{"compound": "Ca2Pd2O5", "space_group": "Pmc21", "method": "r²SCAN", "volume of the conventional unit cell (36 atoms) [Å³]": 445.3}
{"compound": "C5H10N2O7P2", "space_group": "P-1", "method": "r2SCAN+D3(BJ)", "unit cell volume [Å³]": 460.9, "number of formula units Z": 2}
{"compound": "Ga2O3", "space_group": "Cmc21", "method": "r2SCAN+rVV10", "unit cell volume [Å³]": 281.0, "number of formula units Z": 4}
{"compound": "IrRhCu6", "space_group": "P-6m2", "method": "GGA-PBEsol", "unit cell volume [Å³]": 96.39, "number of atoms in the cell": 8}
{"compound": "CaB2SnO6", "space_group": "R-3", "method": "GGA-PBE", "unit cell volume (hexagonal axes, Z = 3) [Å³]": 341.1, "volume per atom [Å³]": 11.37}
{"compound": "TiSnPtSe6", "space_group": "P312", "method": "r2SCAN+rVV10+SOC", "unit cell volume (Z = 1) [Å³]": 218.1}
{"compound": "Sr2PtZn", "space_group": "R3m", "method": "DFT-LDA", "unit cell volume (hexagonal axes) [Å³]": 361.7, "number of formula units Z": 3}
{"compound": "Ni2B", "space_group": "I4/mcm", "method": "MS-PBEl", "unit cell volume (12 atoms) [Å³]": 102.6}